{"compound": "Ti4GeC3 MAX phase", "method": "DFT-r2SCAN", "net magnetisation per formula unit [Bohr magnetons]": 0.00}
{"compound": "Ar2NaSbF6", "space_group": "Fm-3m, No. 225", "method": "DFT-r2SCAN", "total moment μ_tot [μB per formula unit]": 0.00}